Simulation summary

MgGa6Al (space group P4/mmm); DFT (r2SCAN); ħω_p (intraband, unscreened) 7.21 eV; smallest principal value of unscreened ħω_p 6.88 eV; lowest plasmon excitation energy 13.87 eV; plasmonic quality factor −ε_1/ε_2 at 633 nm 0.43; solar absorptance of an opaque sample 25 %; VLT (10 nm film) 9 %
Ca2Pd2Hg (space group Immm); DFT (r2SCAN); ħω_p (intraband, unscreened) 5.23 eV; smallest principal value of unscreened ħω_p 4.50 eV; lowest plasmon excitation energy 9.44 eV; plasmonic quality factor −ε_1/ε_2 at 633 nm 0.45; solar absorptance of an opaque sample 40 %; VLT (10 nm film) 41 %
BaRh3BAs (space group Cmcm); DFT (r2SCAN); ħω_p (intraband, unscreened) 2.13 eV; smallest principal value of unscreened ħω_p 1.46 eV; lowest plasmon excitation energy 12.55 eV; solar absorptance of an opaque sample 49 %; VLT (10 nm film) 25 %; width of the energy range where the principal components of Re ε differ in sign 0.00 eV
Sc4RhGa3 (space group P4/mmm); DFT (r2SCAN); ħω_p (intraband, unscreened) 3.54 eV; smallest principal value of unscreened ħω_p 2.98 eV; lowest plasmon excitation energy 14.25 eV; plasmonic quality factor −ε_1/ε_2 at 633 nm 0.03; solar absorptance of an opaque sample 43 %; VLT (10 nm film) 21 %
SrCa2Au3 (space group Cmmm); DFT (r2SCAN); ħω_p (intraband, unscreened) 6.02 eV; smallest principal value of unscreened ħω_p 5.91 eV; lowest plasmon excitation energy 10.71 eV; plasmonic quality factor −ε_1/ε_2 at 633 nm 1.2; solar absorptance of an opaque sample 33 %; VLT (10 nm film) 63 %
NiCu4Au5 (space group P4/mmm); DFT (r2SCAN); ħω_p (intraband, unscreened) 7.01 eV; smallest principal value of unscreened ħω_p 6.79 eV; plasmonic quality factor −ε_1/ε_2 at 633 nm 1.1; solar absorptance of an opaque sample 25 %; VLT (10 nm film) 36 %; width of the energy range where the principal components of Re ε differ in sign 0.00 eV
AcThPt2 (space group R-3m); DFT (r2SCAN); ħω_p (intraband, unscreened) 4.91 eV; lowest plasmon excitation energy 2.87 eV; width of the transparent region above the plasmon frequency 0.00 eV; plasmonic quality factor −ε_1/ε_2 at 633 nm 0.13; solar absorptance of an opaque sample 39 %; VLT (10 nm film) 17 %
ordered Mg0.5Zn1.5IrSi (space group P3m1); DFT (r2SCAN); ħω_p (intraband, unscreened) 5.50 eV; smallest principal value of unscreened ħω_p 1.59 eV; lowest plasmon excitation energy 17.91 eV; solar absorptance of an opaque sample 50 %; VLT (10 nm film) 37 %; width of the energy range where the principal components of Re ε differ in sign 0.43 eV
CuNi2O4 (space group Fd-3m); r²SCAN+U; ħω_p (intraband, unscreened) 2.30 eV; plasmonic quality factor −ε_1/ε_2 at 633 nm 0.45; solar absorptance of an opaque sample 52 %; VLT (10 nm film) 69 %; avg. Im ε_inter for λ from 800 to 2500 nm 16
CaAu4Al4 (space group P42/nmc); DFT (r2SCAN); ħω_p (intraband, unscreened) 4.81 eV; smallest principal value of unscreened ħω_p 3.43 eV; lowest plasmon excitation energy 12.37 eV; plasmonic quality factor −ε_1/ε_2 at 633 nm 0.55; solar absorptance of an opaque sample 31 %; VLT (10 nm film) 26 %
Y5SiTe5 (space group C2/m); r²SCAN+rVV10; ħω_p (intraband, unscreened) 2.67 eV; smallest principal value of unscreened ħω_p 2.40 eV; lowest plasmon excitation energy 0.93 eV; width of the transparent region above the plasmon frequency 0.30 eV; solar absorptance of an opaque sample 68 %; VLT (10 nm film) 54 %
SrNi2Zn (space group R3m); DFT (r2SCAN); ħω_p (intraband, unscreened) 4.23 eV; smallest principal value of unscreened ħω_p 2.44 eV; lowest plasmon excitation energy 6.07 eV; plasmonic quality factor −ε_1/ε_2 at 633 nm 0.01; solar absorptance of an opaque sample 44 %; VLT (10 nm film) 29 %
ZrZnGe2 (space group P4/nmm); DFT (r2SCAN); ħω_p (intraband, unscreened) 2.80 eV; smallest principal value of unscreened ħω_p 1.63 eV; lowest plasmon excitation energy 17.31 eV; solar absorptance of an opaque sample 43 %; VLT (10 nm film) 19 %; width of the energy range where the principal components of Re ε differ in sign 0.00 eV
YCu4In6 (space group I-42m); DFT (r2SCAN); ħω_p (intraband, unscreened) 4.32 eV; smallest principal value of unscreened ħω_p 3.83 eV; lowest plasmon excitation energy 11.86 eV; plasmonic quality factor −ε_1/ε_2 at 633 nm 0.38; solar absorptance of an opaque sample 31 %; VLT (10 nm film) 13 %
BaRhIrGe2 (space group I-4m2); DFT (r2SCAN); ħω_p (intraband, unscreened) 3.07 eV; smallest principal value of unscreened ħω_p 2.60 eV; lowest plasmon excitation energy 12.42 eV; solar absorptance of an opaque sample 51 %; VLT (10 nm film) 33 %; width of the energy range where the principal components of Re ε differ in sign 0.00 eV
CaRu2Ga2C (space group P4/mmm); DFT (r2SCAN); ħω_p (intraband, unscreened) 3.54 eV; lowest plasmon excitation energy 15.14 eV; plasmonic quality factor −ε_1/ε_2 at 633 nm 0.05; solar absorptance of an opaque sample 47 %; VLT (10 nm film) 30 %; width of the energy range where the principal components of Re ε differ in sign 0.00 eV
Pt2Cu3Zn8 (space group C2/m); DFT (r2SCAN); ħω_p (intraband, unscreened) 5.10 eV; smallest principal value of unscreened ħω_p 4.83 eV; lowest plasmon excitation energy 13.02 eV; plasmonic quality factor −ε_1/ε_2 at 633 nm 0.90; solar absorptance of an opaque sample 30 %; VLT (10 nm film) 34 %